Calculations on BiSbSr (P21/m) with PBEsol yield an intrinsic coherence length ξ0 of 1216 nm, a λ⟨ω²⟩ of 37 meV², a superconducting gap variation over the Fermi surface of 136 %, a defect-free London length λL of 57 nm and a logarithmically averaged phonon energy ħω_log of 6.1 meV.
Calculations on SrAsH (Cmcm) with PBEsol yield an intrinsic coherence length ξ0 of 105 nm, a λ⟨ω²⟩ of 700 meV², a superconducting gap variation over the Fermi surface of 99 %, a defect-free London length λL of 82 nm and a logarithmically averaged phonon energy ħω_log of 12.4 meV.